We ran HSE06 + spin-orbit coupling on holes in the valence band of Al$_2$Ca$_5$Sb$_6$ (space group Pbam) and found that its Seebeck coefficient at 900 K and a carrier concentration of 1e+18 cm⁻³ is 63 μV/K, its Seebeck coefficient at 900 K and a carrier concentration of 1e+19 cm⁻³ is 300 μV/K, its Seebeck coefficient at 900 K and a carrier concentration of 1e+20 cm⁻³ is 221 μV/K and its Seebeck coefficient at 900 K and a carrier concentration of 1e+21 cm⁻³ is 40 μV/K.
When negative charge carriers (e⁻) in Li$_2$S$_3$Sn (space group C2/c) is calculated with r2SCAN + spin-orbit coupling, the Seebeck coefficient at 900 K and a carrier concentration of 1e+18 cm⁻³ is -702 μV/K, the Seebeck coefficient at 900 K and a carrier concentration of 1e+19 cm⁻³ is -504 μV/K, the Seebeck coefficient at 900 K and a carrier concentration of 1e+20 cm⁻³ is -309 μV/K and the Seebeck coefficient at 900 K and a carrier concentration of 1e+21 cm⁻³ is -128 μV/K.
We ran r2SCAN + spin-orbit coupling on holes in SrP2O6 (space group P21/c) (remark: The holes are so heavy that they may hop rather than move in bands, which the calculation assumes) and found that its Seebeck coefficient at 900 K and a carrier concentration of 1e+18 cm⁻³ is 833 μV/K, its Seebeck coefficient at 900 K and a carrier concentration of 1e+19 cm⁻³ is 634 μV/K, its Seebeck coefficient at 900 K and a carrier concentration of 1e+20 cm⁻³ is 436 μV/K and its Seebeck coefficient at 900 K and a carrier concentration of 1e+21 cm⁻³ is 237 μV/K.
When negative charge carriers (e⁻) in Ba$_2$O$_6$PbU (space group Fm-3m) is calculated with r2SCAN + spin-orbit coupling (remark: The undoped crystal's own electrons and holes change the coefficient by 10 μV/K or more up to 10¹⁹ per cm³ at 600 K and up to 10²⁰ at 900 K, and the second set's often at heavier doping and lower temperature too. Those values, of which some even have their sign reversed, hang on the gap, and on giving electrons and holes the same relaxation time. r2SCAN usually makes a gap too narrow. HSE06 gives these bands a gap of 2.46 eV; The electrons are so heavy that they may hop rather than move in bands, which the calculation assumes), the Seebeck coefficient at 900 K and a carrier concentration of 1e+18 cm⁻³ is 716 μV/K, the Seebeck coefficient at 900 K and a carrier concentration of 1e+19 cm⁻³ is 780 μV/K, the Seebeck coefficient at 900 K and a carrier concentration of 1e+20 cm⁻³ is 107 μV/K and the Seebeck coefficient at 900 K and a carrier concentration of 1e+21 cm⁻³ is -217 μV/K.
When electrons in ZrTi2Ni9 (space group R-3m) is calculated with r2SCAN + spin-orbit coupling (remark: The undoped crystal's own electrons and holes change the coefficient by 10 μV/K or more up to 10²¹ per cm³ at 300 K, up to 10²¹ at 600 K and up to 10²¹ at 900 K, and the second set's often at heavier doping and lower temperature too. Those values, of which some even have their sign reversed, hang on the overlap, and on giving electrons and holes the same relaxation time. HSE06 gives these bands no gap), the Seebeck coefficient at 900 K and a carrier concentration of 1e+18 cm⁻³ is 8 μV/K, the Seebeck coefficient at 900 K and a carrier concentration of 1e+19 cm⁻³ is 8 μV/K, the Seebeck coefficient at 900 K and a carrier concentration of 1e+20 cm⁻³ is 7 μV/K and the Seebeck coefficient at 900 K and a carrier concentration of 1e+21 cm⁻³ is 0 μV/K.
When holes in the valence band of CdGe$_2$P$_4$Zn (space group I-4) is calculated with r2SCAN + spin-orbit coupling, the Seebeck coefficient at 900 K and a carrier concentration of 1e+18 cm⁻³ is 692 μV/K, the Seebeck coefficient at 900 K and a carrier concentration of 1e+19 cm⁻³ is 496 μV/K, the Seebeck coefficient at 900 K and a carrier concentration of 1e+20 cm⁻³ is 302 μV/K and the Seebeck coefficient at 900 K and a carrier concentration of 1e+21 cm⁻³ is 131 μV/K.
When electrons in L12 YAl3 (space group Pm-3m) is calculated with r2SCAN + spin-orbit coupling (remark: The undoped crystal's own electrons and holes change the coefficient by 10 μV/K or more up to 10²¹ per cm³ at 300 K, up to 10²¹ at 600 K and up to 10²¹ at 900 K, and the second set's often at heavier doping and lower temperature too. Those values hang on the overlap, and on giving electrons and holes the same relaxation time. r2SCAN can close a real gap. HSE06 gives these bands no gap), the Seebeck coefficient at 900 K and a carrier concentration of 1e+18 cm⁻³ is -1 μV/K, the Seebeck coefficient at 900 K and a carrier concentration of 1e+19 cm⁻³ is -1 μV/K, the Seebeck coefficient at 900 K and a carrier concentration of 1e+20 cm⁻³ is -1 μV/K and the Seebeck coefficient at 900 K and a carrier concentration of 1e+21 cm⁻³ is -1 μV/K.
We ran r2SCAN + spin-orbit coupling on negative charge carriers (e⁻) in LiMgO$_4$V (space group Cmcm) (remark: The electrons are so heavy that they may hop rather than move in bands, which the calculation assumes) and found that its Seebeck coefficient at 900 K and a carrier concentration of 1e+18 cm⁻³ is -864 μV/K, its Seebeck coefficient at 900 K and a carrier concentration of 1e+19 cm⁻³ is -665 μV/K, its Seebeck coefficient at 900 K and a carrier concentration of 1e+20 cm⁻³ is -467 μV/K and its Seebeck coefficient at 900 K and a carrier concentration of 1e+21 cm⁻³ is -272 μV/K.
We ran HSE06 + spin-orbit coupling on holes in the valence band of Bi$_3$O$_6$Sc (space group P2$_1$/c) and found that its Seebeck coefficient at 900 K and a carrier concentration of 1e+18 cm⁻³ is 782 μV/K, its Seebeck coefficient at 900 K and a carrier concentration of 1e+19 cm⁻³ is 583 μV/K, its Seebeck coefficient at 900 K and a carrier concentration of 1e+20 cm⁻³ is 386 μV/K and its Seebeck coefficient at 900 K and a carrier concentration of 1e+21 cm⁻³ is 192 μV/K.
When electrons in SrBAsO5 (space group P3121) is calculated with HSE06 + spin-orbit coupling, the Seebeck coefficient at 900 K and a carrier concentration of 1e+18 cm⁻³ is -551 μV/K, the Seebeck coefficient at 900 K and a carrier concentration of 1e+19 cm⁻³ is -354 μV/K and the Seebeck coefficient at 900 K and a carrier concentration of 1e+20 cm⁻³ is -170 μV/K.
We ran HSE06 + spin-orbit coupling on electrons in B20 RhSi (space group P213) and found that its Seebeck coefficient at 900 K and a carrier concentration of 1e+18 cm⁻³ is 17 μV/K, its Seebeck coefficient at 900 K and a carrier concentration of 1e+19 cm⁻³ is 17 μV/K, its Seebeck coefficient at 900 K and a carrier concentration of 1e+20 cm⁻³ is 10 μV/K and its Seebeck coefficient at 900 K and a carrier concentration of 1e+21 cm⁻³ is -44 μV/K.
We ran HSE06 + spin-orbit coupling on holes in LiInS2 (space group Pna21) and found that its Seebeck coefficient at 900 K and a carrier concentration of 1e+18 cm⁻³ is 754 μV/K, its Seebeck coefficient at 900 K and a carrier concentration of 1e+19 cm⁻³ is 556 μV/K, its Seebeck coefficient at 900 K and a carrier concentration of 1e+20 cm⁻³ is 359 μV/K and its Seebeck coefficient at 900 K and a carrier concentration of 1e+21 cm⁻³ is 173 μV/K.
We ran HSE06 + spin-orbit coupling on holes in the valence band of BaF$_2$O$_7$Si$_2$Y$_2$ (space group P-1) (remark: The holes are so heavy that they may hop rather than move in bands, which the calculation assumes) and found that its Seebeck coefficient at 900 K and a carrier concentration of 1e+18 cm⁻³ is 755 μV/K, its Seebeck coefficient at 900 K and a carrier concentration of 1e+19 cm⁻³ is 557 μV/K, its Seebeck coefficient at 900 K and a carrier concentration of 1e+20 cm⁻³ is 358 μV/K and its Seebeck coefficient at 900 K and a carrier concentration of 1e+21 cm⁻³ is 154 μV/K.
When negative charge carriers (e⁻) in alpha-O$_9$P$_2$Zr$_2$ is calculated with HSE06 + spin-orbit coupling, the Seebeck coefficient at 900 K and a carrier concentration of 1e+18 cm⁻³ is -741 μV/K, the Seebeck coefficient at 900 K and a carrier concentration of 1e+19 cm⁻³ is -543 μV/K, the Seebeck coefficient at 900 K and a carrier concentration of 1e+20 cm⁻³ is -345 μV/K and the Seebeck coefficient at 900 K and a carrier concentration of 1e+21 cm⁻³ is -152 μV/K.
When holes in the valence band of BaGe$_6$N$_8$ (space group Imm2) is calculated with r2SCAN + spin-orbit coupling, the Seebeck coefficient at 900 K and a carrier concentration of 1e+18 cm⁻³ is 794 μV/K, the Seebeck coefficient at 900 K and a carrier concentration of 1e+19 cm⁻³ is 596 μV/K, the Seebeck coefficient at 900 K and a carrier concentration of 1e+20 cm⁻³ is 398 μV/K and the Seebeck coefficient at 900 K and a carrier concentration of 1e+21 cm⁻³ is 200 μV/K.
We ran r2SCAN + spin-orbit coupling on holes in the valence band of BaO$_6$PV (space group P2$_1$/c) and found that its Seebeck coefficient at 900 K and a carrier concentration of 1e+18 cm⁻³ is 797 μV/K, its Seebeck coefficient at 900 K and a carrier concentration of 1e+19 cm⁻³ is 598 μV/K, its Seebeck coefficient at 900 K and a carrier concentration of 1e+20 cm⁻³ is 400 μV/K and its Seebeck coefficient at 900 K and a carrier concentration of 1e+21 cm⁻³ is 207 μV/K.
We ran HSE06 + spin-orbit coupling on holes in the valence band of K$_2$Pt (space group Fm-3m) (remark: The holes are so heavy that they may hop rather than move in bands, which the calculation assumes) and found that its Seebeck coefficient at 900 K and a carrier concentration of 1e+19 cm⁻³ is 738 μV/K, its Seebeck coefficient at 900 K and a carrier concentration of 1e+20 cm⁻³ is 540 μV/K and its Seebeck coefficient at 900 K and a carrier concentration of 1e+21 cm⁻³ is 342 μV/K.
When holes in RhAsO4 (space group I41md) is calculated with HSE06 + spin-orbit coupling, the Seebeck coefficient at 900 K and a carrier concentration of 1e+18 cm⁻³ is 828 μV/K, the Seebeck coefficient at 900 K and a carrier concentration of 1e+19 cm⁻³ is 641 μV/K, the Seebeck coefficient at 900 K and a carrier concentration of 1e+20 cm⁻³ is 443 μV/K and the Seebeck coefficient at 900 K and a carrier concentration of 1e+21 cm⁻³ is 248 μV/K.
We ran HSE06 + spin-orbit coupling on holes in the valence band of As$_2$STe$_2$ (space group P-1) and found that its Seebeck coefficient at 900 K and a carrier concentration of 1e+18 cm⁻³ is -119 μV/K, its Seebeck coefficient at 900 K and a carrier concentration of 1e+19 cm⁻³ is 388 μV/K, its Seebeck coefficient at 900 K and a carrier concentration of 1e+20 cm⁻³ is 254 μV/K and its Seebeck coefficient at 900 K and a carrier concentration of 1e+21 cm⁻³ is 99 μV/K.
We ran HSE06 + spin-orbit coupling on negative charge carriers (e⁻) in CdK$_2$N$_{12}$ (space group C2/m) and found that its Seebeck coefficient at 900 K and a carrier concentration of 1e+18 cm⁻³ is -760 μV/K, its Seebeck coefficient at 900 K and a carrier concentration of 1e+19 cm⁻³ is -562 μV/K, its Seebeck coefficient at 900 K and a carrier concentration of 1e+20 cm⁻³ is -363 μV/K and its Seebeck coefficient at 900 K and a carrier concentration of 1e+21 cm⁻³ is -157 μV/K.
When negative charge carriers (e⁻) in O$_4$Sc$_2$Sr (space group Fd-3m) is calculated with r2SCAN + spin-orbit coupling, the Seebeck coefficient at 900 K and a carrier concentration of 1e+18 cm⁻³ is -690 μV/K, the Seebeck coefficient at 900 K and a carrier concentration of 1e+19 cm⁻³ is -492 μV/K, the Seebeck coefficient at 900 K and a carrier concentration of 1e+20 cm⁻³ is -297 μV/K and the Seebeck coefficient at 900 K and a carrier concentration of 1e+21 cm⁻³ is -124 μV/K.
We ran r2SCAN + spin-orbit coupling on holes in the valence band of Ca$_5$Ga$_6$O$_{14}$ (space group Cmc2$_1$) (remark: The holes are so heavy that they may hop rather than move in bands, which the calculation assumes) and found that its Seebeck coefficient at 900 K and a carrier concentration of 1e+18 cm⁻³ is 818 μV/K, its Seebeck coefficient at 900 K and a carrier concentration of 1e+19 cm⁻³ is 619 μV/K, its Seebeck coefficient at 900 K and a carrier concentration of 1e+20 cm⁻³ is 421 μV/K and its Seebeck coefficient at 900 K and a carrier concentration of 1e+21 cm⁻³ is 222 μV/K.
When negative charge carriers (e⁻) in B$_{12}$BrCs$_3$H$_{12}$ (space group R-3m) is calculated with HSE06 + spin-orbit coupling, the Seebeck coefficient at 900 K and a carrier concentration of 1e+18 cm⁻³ is -532 μV/K, the Seebeck coefficient at 900 K and a carrier concentration of 1e+19 cm⁻³ is -337 μV/K and the Seebeck coefficient at 900 K and a carrier concentration of 1e+20 cm⁻³ is -164 μV/K.
When holes in CuHgInTe3 (space group Cm) is calculated with HSE06 + spin-orbit coupling, the Seebeck coefficient at 900 K and a carrier concentration of 1e+18 cm⁻³ is -69 μV/K, the Seebeck coefficient at 900 K and a carrier concentration of 1e+19 cm⁻³ is 327 μV/K, the Seebeck coefficient at 900 K and a carrier concentration of 1e+20 cm⁻³ is 209 μV/K and the Seebeck coefficient at 900 K and a carrier concentration of 1e+21 cm⁻³ is 83 μV/K.